Q: What does SevenNet-l3i5 (machine-learned potential) give for a N<sub>C</sub><sup>0</sup> center in C1 Cr1 N1 Nb1 (space group R3m, #160) (28-atom cell, chemical potentials of the pure elements)?
A: The defect formation energy is -0.88 eV.

Q: What does HSE06 give for a Va<sub>Pt</sub><sup>0</sup> center (site 3 of 4) in Ge1 Pt9 Ti2 (space group P4/mmm, #123) (24-atom cell, chemical potentials of the pure elements) (remark: doubtful: it includes the strain energy of another functional's geometry)?
A: The defect formation energy is 2.21 eV.

Q: What does r2SCAN+SOC give for a neutral Pt-on-Sb antisite (site 2 of 3) in Sr2PtNi3Sb4 (space group P-4m2) (30-atom cell, from the pure elements) (remark: doubtful: it includes the strain energy of another functional's geometry)?
A: The defect formation energy is 0.42 eV.

Q: What does r²SCAN give for a Va<sub>N</sub><sup>0</sup> center in Hf4 N2 Ni1 (space group Cmcm, #63) (nitrogen-rich environment)?
A: The defect formation energy is 4.28 eV.

Task: estimate the PBEsol result for a neutral Rh-on-La antisite in LaRhGa (space group P4/nmm) (24-atom cell, from the pure elements).
Answer: defect formation energy 2.36 eV

Task: estimate the r²SCAN result for a neutral C vacancy in KHo(CO3)2 (space group C2/c) (C-rich).
Answer: defect formation energy 6.74 eV

Q: What does r²SCAN give for a Te<sub>Y</sub><sup>0</sup> center in Te2 Y1 (space group P4/nmm, #129) (in the yttrium-rich limit, using a cell of 24 atoms) (remark: doubtful: the cell's symmetry or starting geometry may have kept it from a lower structure)?
A: The defect formation energy is 7.42 eV.

Task: estimate the r²SCAN result for a neutral Mg vacancy (13-fold site) in Mg6YAg4 (space group P-6m2) (33-atom cell, from the pure elements) (remark: doubtful).
Answer: defect formation energy 1.27 eV

Task: estimate the SevenNet-0 (machine-learned potential) result for a Zn<sub>Mg</sub><sup>0</sup> center (12-fold site) in Mg2 Sc1 Zn1 (space group P4mm, #99) (32-atom cell, chemical potentials of the pure elements) (remark: doubtful: it relaxed to a cell whose proportions differ from the given one's by over 8%).
Answer: defect formation energy -0.25 eV

Q: What does r2SCAN+rVV10 give for a Va<sub>Se</sub><sup>0</sup> center in alpha-Bi<sub>2</sub>SeO<sub>5</sub> (32-atom cell, chemical potentials of the pure elements) (remark: doubtful: it includes the strain energy of another functional's geometry)?
A: The defect formation energy is 6.62 eV.

Task: estimate the r2SCAN+rVV10 result for a neutral Se vacancy in Bi8Se3 (space group R-3m) (site 6c at 0 0 0.28, Se-rich) (remark: ends as Bi on Se's site beside a vacancy of Bi).
Answer: defect formation energy 1.52 eV

Task: estimate the PBEsol result for a Te<sub>Al</sub><sup>0</sup> center in Al1 Cs1 Te3 (space group P2<sub>1</sub>/c, #14) (40-atom cell, chemical potentials of the pure elements).
Answer: defect formation energy 2.36 eV

Task: estimate the HSE06 result for an As<sub>P</sub><sup>0</sup> center (next to 3 As, 2 Nb and 1 Ta) in As5 Nb2 P3 Ta2 (space group Cm, #8) (36-atom cell, chemical potentials of the pure elements) (remark: doubtful: it includes the strain energy of another functional's geometry).
Answer: defect formation energy 0.17 eV

Task: estimate the MACE-MPA-0 (machine-learned potential) result for a neutral Sb vacancy (3-fold site) in InSb2Se3 (space group P-3m1) (48-atom cell, from the pure elements) (remark: doubtful: it includes the strain energy of another functional's geometry).
Answer: defect formation energy 0.94 eV

Task: estimate the r2SCAN+D3(BJ) result for an Al<sub>Sb</sub><sup>0</sup> center (site 1 of 2) in Al2 P1 Sb1 (space group R3m, #160) (72-atom cell, chemical potentials of the pure elements) (remark: doubtful: it includes the strain energy of another functional's geometry).
Answer: defect formation energy 2.29 eV

Q: What does MACE-MPA-0 (machine-learned potential) give for a Ca<sub>Ti</sub><sup>0</sup> center in Ca1 O3 Ti1 (space group R-3, #148) (40-atom cell, chemical potentials of the pure elements) (remark: doubtful)?
A: The defect formation energy is 4.88 eV.